DFT results

Sc2S (space group P4/nmm), (100) surface plane, top layer half a layer of Sc2S, then Sc2S; r2SCAN; work function φ: 3.32 eV
Ca4MgPdSi2 (space group I4/mcm), (211) surface plane; r2SCAN; work function φ: 2.48 eV